With r2SCAN, we obtain for Nb6Cu3Ag (Amm2) a lowest q = 0 optical phonon frequency ν_opt (minus sign if imaginary) of 57.04 cm⁻¹.
Calculations on LaYMg2Ag4 (R-3m) with r2SCAN yield a plasma energy ħω_p along a of 4.9 eV and a c-axis plasma frequency of 3.8 eV.
With r²SCAN+rVV10, we obtain for Ba8AgAs5 (I-4) a stiffness coefficient c16 of -2.4 GPa.
With AM05, we obtain for ordered BeS0.5Se0.5 (P-4m2) a volume per atom of 15.6 A^3/atom.
With r²SCAN+rVV10, we obtain for C8H6CdClN3O3S (P2_1) a stiffness coefficient c11 of 37.0 GPa, a stiffness coefficient c12 of 17.1 GPa, a stiffness coefficient c13 of 30.4 GPa, a stiffness coefficient c22 of 46.1 GPa, a stiffness coefficient c23 of 17.9 GPa and a stiffness coefficient c33 of 50.8 GPa.
Calculations on CaInNbO5 (C2/c) with r²SCAN shifted to the HSE06 gap yield an absorption threshold for vertical transitions at α = 1 μm⁻¹ of 4.71 eV, a calculated absorption onset relative to the band gap of 0.45 eV, an absorption threshold for vertical transitions at α = 10 μm⁻¹ of 5.15 eV, an absorption coefficient at 589 nm from direct transitions of 0.00 per μm and an ideal solar conversion efficiency of a 0.5 micron thick PV cell without phonon-assisted absorption of 0.0 %.
With r²SCAN+U, we obtain for CoPt3O6 (Cmmm) a shear modulus G of 81.4 GPa, a Young's modulus E of 217 GPa, a ν of 0.34, a theoretical density of 11 g cm⁻³, a modulus of hydrostatic compression of 221 GPa and a universal anisotropy index A^U of 1.1.
With r²SCAN+D3(BJ)-ATM, we obtain for ZrSn2S3Se3 (P3m1) (-0.75% uniaxial strain along [11-20]) a volume per atom of 24.6 A^3/atom.
Calculations on a Va_As center in CuAsO4 (C2/m) (in equilibrium with the phases into which the crystal would decompose) with r²SCAN+rVV10 with HSE06 band edges (remark: further charges may be stable) yield an energy of defect formation with the Fermi level at the gap centre of 4.46 eV.
Calculations on Ca2Cu3Si (Cm) with r2SCAN yield an electric field gradient (EFG) Vzz at silicon nuclei of 1.52 ×10²¹ V/m² and a silicon electric field gradient (EFG) asymmetry parameter of 0.05.
With r2SCAN, we obtain for HfFe6Al6 (Immm) a Fe–Fe nearest-neighbor distance of 2.46 Å, a Fe–Al nearest-neighbor distance of 2.51 Å and a Hf–Al nearest-neighbor distance of 2.84 Å.
Calculations on manganese(III) hydrogen diphosphate (P2_1/c) with r²SCAN+U yield a magnitude of CQ(H) of 0.167 MHz and a highest NQR transition frequency for H of 0.129 MHz.
With PBEsol+SOC, we obtain for YTeH (P-6m2) a reciprocal of the direction-averaged inverse hole effective mass of 0.179 m0.
Calculations on the dilead trioxide(100) surface (P2_1/c) with r²SCAN+rVV10 yield a valence band maximum below the vacuum level of 5.66 eV.
Calculations on C5H5ClIAs (P21/m) (at 1 GPa) with rVV10 (remark: doubtful) yield a reciprocal of the direction-averaged inverse hole effective mass of 2.068 m0.
With mBEEF, we obtain for ZrIrGe (Pnma) a ΔHf of -1.00 eV atom⁻¹.
Calculations on V2Ru2Ga (Cmcm) with r2SCAN yield an electric field gradient (EFG) Vzz at gallium nuclei of 3.73 ×10²¹ V/m², a gallium electric field gradient (EFG) asymmetry parameter of 0.91, a magnitude of CQ(Ga) of 15.4 MHz and a highest NQR transition frequency for Ga of 8.71 MHz.
With rVV10, we obtain for Li2YScI8 (C2/m) a volume per atom of 35.7 A^3/atom.
With r2SCAN, we obtain for NaAg2Bi3S6 (C2/m) a b-axis hole mass mh,b of 0.41 m0, a mh* (⊥ ab plane) of 0.47 m0 and an a-axis hole mass mh,a of 1.0 m0.
Calculations on SnNbO4 (Cm) with r2SCAN yield a stiffness coefficient c11 of 245 GPa, a stiffness coefficient c12 of 146 GPa, a stiffness coefficient c13 of 81.8 GPa, a stiffness coefficient c22 of 278 GPa, a stiffness coefficient c23 of 82.9 GPa and a stiffness coefficient c33 of 284 GPa.
With r²SCAN+U, we obtain for CsCoRhF6 (Imma) an a-axis hole mass mh,a of 8.2 m0, a b-axis hole mass mh,b of 18 m0 and a hole effective mass along the c axis of 22 m0.
Calculations on the Y3Sb5O12(321) surface (I-43m) with r2SCAN (remark: may be polar) yield a surface formation energy of 0.92 J/m².
Calculations on Pd8GeBi2 (Immm) with r2SCAN yield a density of states at the Fermi level of 0.40 per eV per atom.
Calculations on the Sc5PdGa4(110) surface (P4/mmm) (4.7 Å film) with PET-OMAD-S (machine-learned potential) yield a surface formation energy of 1.31 J/m².
With r²SCAN+U+rVV10, we obtain for Tl2Cu3(AsF6)F6 (R-3m) an electric field gradient (EFG) Vzz at arsenic nuclei of 0.05 ×10²¹ V/m², an arsenic electric field gradient (EFG) asymmetry parameter of 0.00, a magnitude of CQ(As) of 0.360 MHz and a highest NQR transition frequency for As of 0.180 MHz.
Calculations on the PdCu5Zn6(010) surface (Cmmm) (5.7 Å film) with r²SCAN+D3(BJ) yield a WF of 4.49 eV.
With r2SCAN, we obtain for ScRu4Sn3 (I4/mmm) a shear modulus G of 103 GPa, a Young's modulus E of 263 GPa, a ν of 0.27, a theoretical density of 10.3 g cm⁻³, a modulus of hydrostatic compression of 193 GPa and a universal anisotropy index A^U of 0.01.
Calculations on CdAu2Ag6Zn3 (C2/m) with HSE06 yield a density of states within about 0.4 eV of the Fermi energy of 0.230 states/eV per atom and an energy relative to the composition-weighted average of AuAg2Zn and CdAg2Zn in their P4/mmm forms of 2.597 meV atom⁻¹.
Calculations on ScHfSb (I4/mmm) with r2SCAN yield an absorptive part ε2 of the interband dielectric function averaged from 800 to 2500 nm of 27.
Calculations on scheelite-type rubidium metaperiodate (at 300 K) with r2SCAN yield a cutoff frequency for 50% of the phonon heat transport in 100 nm grains of 37 cm⁻¹ and a cutoff frequency for 90% of the phonon heat transport in 100 nm grains of 96 cm⁻¹.
Calculations on Mg3V4(PO4)6 (P-1) with r²SCAN+U and HSE06 yield a vibrational frequency with the highest IR intensity of 1154 cm⁻¹, a highest infrared intensity among the vibrational modes of 3630 km/mol, a total IR intensity of 34440 km/mol and a highest polar LO phonon frequency of 1267 cm⁻¹.
Calculations on AgHgF5 (Immm) with PBEsol yield a theoretical density of 5.846 g cm⁻³, a ⟨dNN⟩ of 2.047 Å, a lattice parameter a of 4.063 Å, a cell length b of 6.724 Å, a unit-cell parameter c of 8.390 Å and an Ag-site bond length averaged over the 6 nearest neighbours of 2.063 Å.